Simulation summary

At the r2SCAN+U level, AgCu₂SnF₈ in C2/m shows an E_form of -1.97 eV/atom.

According to r2SCAN+rVV10, PdV₂Te₆ in C2/m has an E_form of -0.32 eV/atom.

According to r2SCAN, La₃Cu₄Si₄ in Immm has an E_form of -0.56 eV/atom.

At the r2SCAN level, BaAgInGe₂ in I-4m2 shows an E_form of -0.39 eV/atom.